{"formula": "CoCuPdPt", "sg": "P4mm", "case": "two-up, one-down spin sequence", "xc": "LDA (VWN)", "net magnetization [μB/atom]": 0.25}
{"formula": "lead chloride iodide", "sg": "Pnma", "xc": "r²SCAN+rVV10", "E_hull [meV per atom]": 0.0, "cohesive energy of the solid [eV per atom]": 3.06, "ρ_calc [g/cm³]": 6.79, "formation enthalpy with spin-orbit coupling [eV per atom]": -1.000}